Calculated properties

With r2SCAN, we obtain for Cu4AgAu5 (P4/mmm) a DOS at E_F with SOC of 0.30 per eV per atom.
Calculations on Ag4Ir6O19 (Imm2) with r2SCAN yield a DOS at E_F with SOC of 0.58 per eV per atom.
Calculations on Ta2Te3 (C2/m) with r2SCAN+rVV10 yield a DOS at E_F with SOC of 0.35 per eV per atom.
Calculations on Mg4Pt2GaAl (P-6m2) with r2SCAN yield a DOS at E_F with SOC of 0.25 per eV per atom.
Calculations on Hf5Ru6Al (Immm) with r2SCAN yield a DOS at E_F with SOC of 0.19 per eV per atom and a binding energy per atom relative to free atoms (SOC included) of 6.73 eV/atom.
Calculations on ScIrSn2 (Cmcm) with r2SCAN yield a DOS at E_F with SOC of 0.39 per eV per atom.
Calculations on Ba3BiSb2O9 (P-3m1) with r2SCAN yield a DOS at E_F with SOC of 0.21 per eV per atom.
Calculations on Y3RhPt2Al2Sn (Amm2) with r2SCAN yield a DOS at E_F with SOC of 0.66 per eV per atom.
Calculations on Pt2CuAu6 (C2/m) with r2SCAN yield a DOS at E_F with SOC of 0.36 per eV per atom.
Calculations on MgIrIn4 (Pmma) with r2SCAN yield a DOS at E_F with SOC of 0.30 per eV per atom.
Calculations on HfAgIn (Pmmn) with r2SCAN yield a DOS at E_F with SOC of 0.60 per eV per atom.
Calculations on NpBe2Si2 (P4/nmm) with r2SCAN yield a DOS at E_F with SOC of 0.33 per eV per atom.